When GaTlLi2S4 (space group I-4, No. 82) is calculated with the Wannier-Mott model (on r²SCAN's masses and permittivity), the excitonic binding energy EB from the Mott–Wannier model is 0.116 eV and the Wannier-Mott exciton radius is 11.9 Å.